Calculated properties

Calculations on Ti5Mo3 (space group Cmmm, orthorhombic) with r2SCAN+SOC yield a unit cell volume (Z = 2) of 258.5 Å³.
With PBE+U, we obtain for CaZn3Mn4O12 (space group Im-3) a unit cell volume (Z = 2) of 403.2 Å³ and a volume per atom of 10.08 Å³.
With DFT (PBEsol), we obtain for AgAlTe2 (silver aluminum telluride) (space group Amm2, orthorhombic) (remark: doubtful: it relaxed to a cell whose proportions differ from the given one's by over 8%) a unit cell volume (Z = 8) of 971.0 Å³.
Calculations on Cs8Mg4Sb3AsI4 (space group P1, triclinic) with DFT-LDA yield a unit cell volume of 850.5 Å³ and a number of formula units Z of 1.
Calculations on ScNbO4 (space group Pc) with DFT-LDA yield a unit cell volume (12 atoms) of 125.2 Å³.
Calculations on Sr3CaSi2O8 (space group C2/c, monoclinic) with DFT (r2SCAN) yield a unit cell volume of 781.8 Å³ and a number of formula units Z of 4.
Calculations on NaBiS2 (sodium bismuth sulfide) (space group I4_1/amd, tetragonal) with PET-OMAD-S (machine-learned potential) yield a unit cell volume (16 atoms) of 367.2 Å³.
With DFT (r2SCAN), we obtain for CaTiTeO6 (space group P2_1/c, monoclinic) a unit cell volume of 436.7 Å³, a number of atoms in the cell of 36 and a volume per atom of 12.13 Å³.
With DFT (r2SCAN), we obtain for Hf5Si3 (space group P6_3/mcm, hexagonal) a unit cell volume (Z = 2) of 293.4 Å³ and a volume per atom of 18.34 Å³.
Calculations on Na3PO4 (trisodium phosphate) (space group Pmn2_1, orthorhombic) with DFT (r2SCAN) yield a unit cell volume (16 atoms) of 215.5 Å³.
Calculations on K2TlCu2Cl6 (space group P-1, triclinic) with r2SCAN+rVV10 yield a unit cell volume (Z = 2) of 598.6 Å³.
Calculations on InNbO4 (indium niobate) (space group Cmmm, orthorhombic) with DFT (PBEsol) yield a unit cell volume of 148.0 Å³ and a number of atoms in the cell of 12.